Simulation summary

TaNbRu$_4$Pt$_2$ in I4/mmm was studied in DFT (PBEsol), where its volume of the unit cell equals 232.6 Å³, its number of formula units Z equals 2 and its volume per atom equals 14.54 Å³.
TiTaW$_2$Mo$_4$ in P4/mmm was studied in DFT (PBEsol), where its volume of the unit cell equals 124.9 Å³, its number of formula units Z equals 1 and its volume per atom equals 15.61 Å³.
Within MS1, Zr$_2$Tl in I4/mmm is found to have a volume of the unit cell of 137.5 Å³, a number of formula units Z of 2 and a volume per atom of 22.92 Å³.
CdSbS$_2$Br in C2/m was studied in HSE06+D3, where its volume of the unit cell equals 470.2 Å³, its number of atoms in the cell equals 20 and its volume per atom equals 23.51 Å³.